Simulation summary

Crystal  Symmetry  Case  Theory  Remark  Result
TaNi  No. 129  -  vdW-DF  -  frequency of the lowest Γ-point optical mode (negative values denote imaginary frequencies) 132.6 cm-1
ZrNi5Al2  I4/mmm  -  r2SCAN meta-GGA  -  Al quadrupolar coupling constant C_Q (absolute value) 0.352 MHz; Al NQR frequency ν_NQR (highest line) 0.106 MHz
ErBe13  No. 226  -  r2SCAN meta-GGA  -  unscreened intraband plasma energy 4.25 eV; lowest volume plasmon energy E_p 17.81 eV; absorptance averaged over the solar spectrum in the opaque limit 46 %; VLT (10 nm film) 27 %; avg. Im ε_inter for λ from 800 to 2500 nm 18
barium nonahydridorhenate (BaReH9)  No. 194  -  r2SCAN meta-GGA  -  mean phonon frequency ⟨ω⟩ for Ba atoms 79 cm-1; mean phonon frequency ⟨ω⟩ for Re atoms 127 cm-1; mean phonon frequency ⟨ω⟩ for H atoms 1162 cm-1
CsRbMgPb  No. 40  -  PET-MAD-S 1.6 (machine-learned potential)  -  incompressibility 9 GPa
α-alumina  No. 167  O_{i}-Y_{Al}  HSE06 hybrid DFT  -  metastable transition level ε(0/1−) measured from the VBM 4.27 eV; metastable transition level ε(0/1−) measured down from the CBM 3.83 eV
D023 hafnium trialuminide  No. 139  -  HSE06+D3  -  atomic volume 16.2 Å3/atom
CaAuScS3  No. 63  -  r2SCAN meta-GGA  -  E_hull 127 meV/atom; cohesive energy (E_coh) 4.71 eV/atom; crystallographic density D_x 4.70 g cm⁻³; formation enthalpy with spin-orbit coupling -1.636 eV/atom
Nb3Mn3ZnSi2  No. 189  -  r2SCAN meta-GGA  -  atomic volume 14.9 Å3/atom
NaSrBe2Ni6ScAl13O36  No. 6  -  r2SCAN meta-GGA  -  computed direct band gap 1.09 eV
Ba3CuSb2O9  No. 12  -  r²SCAN shifted to the HSE06 gap  -  refractive index in the long-wavelength limit 2.11; high-frequency dielectric constant 4.46; refractive index at 589 nm 2.25; static electronic birefringence 0.049; double refraction for 589 nm light 0.100; photon energy at which the direct absorption coefficient reaches 1 μm⁻¹ 2.04 eV
YPt2Ga2  No. 129  -  r2SCAN meta-GGA  -  plasma frequency 4.22 eV; √⟨v_F²⟩ 4.86 ×10⁵ m/s; ρλ 15.3 ×10⁻¹⁶ Ω m²; lowest plasma frequency ω_p 2.58 eV; plasma frequency along the direction where it is highest 4.83 eV; best-axis ρλ 11.8 ×10⁻¹⁶ Ω m²
Sr3LuIrO6  No. 167  -  r2SCAN meta-GGA  -  Lu 5d electron count per atom (filled states) 1.3; Lu 5d-band center vs. VBM (occupied states) -4.07 eV; Lu 4f electron count per atom (filled states) 14; Lu 4f-band center vs. VBM (occupied states) -3.26 eV; Ir 5d electron count per atom (filled states) 7.1; Ir 5d-band center vs. VBM (occupied states) -2.63 eV
potassium hexafluorohafnate (K2HfF6)  No. 225  -  r2SCAN meta-GGA  -  distance between the nearest hafnium and fluorine atoms 1.99 Å; distance between the nearest potassium and fluorine atoms 3.01 Å
SrMg4Sn2  No. 136  -  r2SCAN meta-GGA  -  Sn 5s electron count per atom (filled states) 1.7; occupied Sn 5s band centre relative to E_F -7.58 eV; Sn 5p electron count per atom (filled states) 4.4; occupied Sn 5p band centre relative to E_F -2.31 eV
CsCuNpSe3  Cmcm  237Np Mössbauer spectrum  r²SCAN+rVV10  -  Np isomer shift relative to NpAl2 3 mm/s
LiCaYBr6  No. 163  Mg_{Y}  HSE06 hybrid DFT  further charges may be stable  transition level ε(0/1−) measured from the VBM 0.74 eV; transition level ε(0/1−) measured down from the CBM 4.48 eV
Ba3PdTe2O9  P-3m1  -  r2SCAN meta-GGA  -  ΔH_f -1.92 eV/atom
KMo2O2(PO4)(P2O7)  C2/c  -  r²SCAN+U  -  m_h* (18° from c) 3.3 mₑ; m_h* (18° from a*) 5.0 mₑ; hole mass along the b-axis 8.7 mₑ
CrAl3  Pmmn  -  r2SCAN meta-GGA  -  total magnetic moment per atom 0.00 μB per atom
RbLi2F3(100) surface  No. 71  9.6 Å thick layer  r²SCAN+SOC  -  computed direct band gap 6.731 eV
aluminogermanate sodalite Li4Al3Ge3O12I  -  at T = 300 K  r2SCAN meta-GGA  -  frequency ω at which the normalized cumulative κ_L of 100 nm grains reaches 50% 79 cm-1; frequency ω at which the normalized cumulative κ_L of 100 nm grains reaches 90% 167 cm-1
Pnma CuSbS2(001) on P63mc ZnO(10-10)  -  -  r²SCAN+rVV10  -  interface separation energy 0.714 J/m²; shortest interatomic distance across the interface 2.21 Å; potential step due to the interface dipole -0.245 eV
ordered Ga0.25Al0.75N  No. 215  Mg_{Al}  HSE06 hybrid DFT  further charges may be stable  transition level ε(0/1−) measured from the VBM 0.76 eV; transition level ε(0/1−) measured down from the CBM 3.87 eV
YCuGa  P63/mmc  -  r2SCAN meta-GGA  -  plasma frequency 4.97 eV; √⟨v_F²⟩ 5.91 ×10⁵ m/s; ρλ 12.3 ×10⁻¹⁶ Ω m²; lowest plasma frequency ω_p 4.20 eV; plasma frequency along the direction where it is highest 6.22 eV; best-axis ρλ 7.67 ×10⁻¹⁶ Ω m²
CaHf2Pd9  No. 123  -  r2SCAN meta-GGA  -  density of electronic states at ε_F 0.25 per eV per atom
Nb2Ta  No. 12  +1% [100] uniaxial strain  MS1  -  atomic volume 17.8 Å3/atom
LiBe2InTe4  I-4  -  HSE06 hybrid DFT  -  computed direct band gap 2.04 eV; crystallographic density D_x 5.01 g cm⁻³; formation energy with respect to competing phases 28 meV/atom
ordered Hf0.5Zr0.5O2  No. 7  H_{i}-Si_{Hf}, ordered alloy structure  HSE06 hybrid DFT  -  transition level ε(1+/1−) measured from the VBM 3.61 eV; transition level ε(1+/1−) measured down from the CBM 1.97 eV
Cu6Zn5Al(010) surface  No. 65  18.9 Å thick layer  HSE12s  -  electronic density of states near the Fermi level (within about 0.2 eV) 0.222 states/eV per atom
YHBr2  No. 194  -  rVV10  -  frequency of the lowest Γ-point optical mode (negative values denote imaginary frequencies) 20.36 cm-1
Ag3Sc3HfTe8  No. 166  -  r²SCAN+rVV10  -  G 18.5 GPa; tensile modulus 49.5 GPa; negative ratio of transverse to axial strain 0.34; crystallographic density D_x 6.59 g cm⁻³; B 50.4 GPa; A_U 1.4